Si2HCl5 in P21/c; rVV10; unit cell volume (Z = 4) 812.2 Å³; volume per atom 25.38 Å³
Rb2SCl6 in Fm-3m; PET-MAD-S 1.6 (machine-learned potential); unit cell volume 984.3 Å³; number of formula units Z 4
cubic SiB6; DFT (PBEsol); unit cell volume (Z = 1) 69.58 Å³; volume per atom 9.940 Å³
NbWNi6 in Pmm2; DFT (r2SCAN); unit cell volume (8 atoms) 94.32 Å³